Computed values

compound & symmetry & method & result \\
\hline
tetragonal HgAu2GeTe4 & I-42m, #121 & HSE06 & conventional cell volume (Z = 2) 505.3 Å³; volume per atom 31.58 Å³ \\
PbSnO2 & Pmma & r2SCAN+rVV10 & conventional cell volume 150.1 Å³; number of atoms in the cell 8 \\
Heusler InMnCu2 & - & r2SCAN & conventional cell volume (16 atoms) 235.0 Å³ \\
RbK3Na2As2 & P3m1 & MACE-MPA-0 (machine-learned potential) & conventional cell volume 273.2 Å³; number of formula units Z 1 \\
Al & Fm-3m & r2SCAN & conventional cell volume (4 atoms) 63.72 Å³; volume per atom 15.93 Å³ \\
tetragonal TiLuH4 & P4/mmm, #123 & PBE & conventional cell volume 52.55 Å³; number of atoms in the cell 6 \\
rhombohedral LuNaS2 & R-3m, #166 & PBEsol & conventional cell volume (hexagonal axes) 253.5 Å³; number of formula units Z 3 \\
orthorhombic AgRbCsCl4 & Cmcm, #63 & r2SCAN+rVV10 & conventional cell volume (28 atoms) 847.0 Å³ \\
trigonal NiRu & P-3m1, #164 & r2SCAN & conventional cell volume (Z = 2) 48.87 Å³; volume per atom 12.22 Å³ \\
cubic SrF2 & - & r2SCAN & conventional cell volume (Z = 4) 194.2 Å³; volume per atom 16.18 Å³ \\
ScAu4 & I4/m & BLYP & conventional cell volume (Z = 2) 194.2 Å³; volume per atom 19.42 Å³ \\
tetragonal GaHg2NaS4 & I-42m, #121 & PET-OMat-S (machine-learned potential) & conventional cell volume 406.3 Å³; number of formula units Z 2; volume per atom 25.39 Å³ \\
orthorhombic ReRbN2S & Pbcm, #57 & r2SCAN & conventional cell volume 513.6 Å³; number of formula units Z 4 \\
Li2NiF4 & I4/mmm & r2SCAN+U & conventional cell volume (Z = 2) 136.4 Å³ \\
tetragonal In4SrBa3P4 & I4mm, #107 & PET-MAD-S 1.6 (machine-learned potential) & conventional cell volume 776.8 Å³; number of formula units Z 2 \\
rhombohedral AlIn4N5 & R3m, #160 & PBEsol & conventional cell volume (hexagonal axes) 434.3 Å³; number of formula units Z 3; volume per atom 14.48 Å³ \\
rhombohedral CsICl2 & R-3m, #166 & HSE06 & conventional cell volume (hexagonal axes, 12 atoms) 453.7 Å³ \\
Ge4Bi3SbS4Te6 & Cm & rev-vdW-DF2 & conventional cell volume 1023 Å³; number of atoms in the cell 36 \\
monoclinic Sn5Co3Li4O16 & Cm, #8 & PBE+U & conventional cell volume (Z = 2) 645.1 Å³; volume per atom 11.52 Å³ \\
rhombohedral GaAl3NbZr & R3m, #160 & r2SCAN & conventional cell volume (hexagonal axes) 295.6 Å³; number of formula units Z 3 \\
trigonal SrSbAsO6 & P312, #149 & SevenNet-l3i5 (machine-learned potential) & conventional cell volume (9 atoms) 126.3 Å³ \\
LiLa2FeO6 & R-3 & r2SCAN+U & conventional cell volume (hexagonal axes) 338.4 Å³; number of formula units Z 3 \\
orthorhombic Ba2ZnAsBi & Ima2, #46 & PBE & conventional cell volume (20 atoms) 697.0 Å³ \\
monoclinic AgP2 & P2_1/c, #14 & PBE & conventional cell volume (Z = 4) 231.5 Å³ \\